DFT results

We ran PET-OMat-S (machine-learned potential) on NbFeAs [P-62m] (remark: not the ground state) and found that its enthalpy of formation is -0.39 eV per atom.
We ran r2SCAN on a (0001)-oriented surface of rhombohedral AlCu₂IrSc₄ [#166] (terminated by Cu over Sc) and found that its WF is 3.30 eV.
When monoclinic BiY₆P₂Te₃ [#12] is calculated with r2SCAN+rVV10, the theoretical band gap with SOC is 0.00 eV.
We ran HSE06 on a (210)-oriented surface of anti-Ruddlesden-Popper Na₄OI₂ (terminated by Na₄OI₂ over Na₄OI₂, from the bulk band edges) and found that its CBM depth below vacuum is 1.40 eV.